First-principles data

r²SCAN run on Hf₂Ag (space group I4/mmm, tetragonal), V_Hf⁰ defect, Hf-rich growth conditions finished: unrelaxed formation energy = 3.39 eV
PBEsol run on Y₂Ag₂Te (space group Amm2, orthorhombic) finished: lattice constant a = 7.315 Å, lattice constant b = 4.487 Å, lattice constant c = 7.779 Å, density = 6.778 g/cm³, mean distance to the nearest neighbour = 2.934 Å, mean distance from Ag to its 3 nearest neighbours = 2.592 Å
r²SCAN run on SrMgAg2Ge (space group Imm2) finished: mean Bader basin volume (Sr) = 20.3 Å³, mean Bader basin volume (Mg) = 7.8 Å³, mean Bader basin volume (Ag) = 28.5 Å³, mean Bader basin volume (Ge) = 30.4 Å³
r2SCAN+rVV10 run on C₂₀H₁₂Cl₂HgN₂ (space group P2/c, monoclinic) finished: quadrupole coupling size (Cl) = 37.9 MHz, highest NQR line (Cl) = 19.0 MHz
r²SCAN run on Pt15CuZn4 (space group P4/mmm) finished: interband ε2 (3 eV) = 12, interband ε2 (5 eV) = 4.6
LAK run on Al2ScCd (space group I4/mmm) finished: density of states within about 0.4 eV of the Fermi level = 0.479 states/eV per atom
r²SCAN run on SrNiRhGe₂ (space group I4̄m2, tetragonal) finished: nearest neighbours (Ni–Ge) = 2.42 Å, nearest neighbours (Rh–Ge) = 2.42 Å, nearest neighbours (Sr–Ge) = 3.27 Å
r2SCAN with spin–orbit coupling run on W2MnB2 (space group Immm) finished: orbital moments (spins along c, W) = 0.006 μB, orbital moments (spins along c, Mn) = 0.090 μB, orbital moments (spins along a, W) = 0.001 μB, orbital moments (spins along a, Mn) = 0.118 μB
r2SCAN+rVV10 run on orthorhombic CoGe₂(201)/rhombohedral Cs₂O(101̄4) finished: shortest distance across = 1.78 Å, interface dipole = 3.27 eV
r2SCAN+rVV10 run on FrHgCmSe₃ (space group Cmcm, orthorhombic) finished: sizes of spin moments (with spin-orbit coupling, Cm) = 6.59 μB
r2SCAN with spin–orbit coupling run on TlNdSe₂ (space group R3̄m, rhombohedral), hole carriers finished: highest power factor over relaxation time (with a coefficient of at least 100 microvolt per K, 900 K) = 12 ×10¹⁰ W/(m K² s)
r2SCAN+rVV10 with HSE06 band edges run on sulvanite-type Cu₃VTe₄ (space group P4̄3m, cubic), Mg_Cu defect, optimal growth conditions for forming the defect (remark: further charges may be stable) finished: formation energy with Fermi level in mid gap = 1.20 eV